First-principles data

crystal & symmetry & case & theory & result \\
\hline
GaF3(01-12)/orthorhombic BiVO4(010) heterostructure & - & - & r²SCAN+rVV10 with HSE06 band edges & valence offset (film less substrate) -2.87 eV; conduction offset (film less substrate) 1.34 eV \\
TaNiF6 & P4/mmm & P4/mmm ordering, 67% unlike pairs & PBEsol+DMFT & largest lasting moment of a d shell in the paramagnet 1.950 μB; largest instantaneous moment of a d shell 1.964 μB \\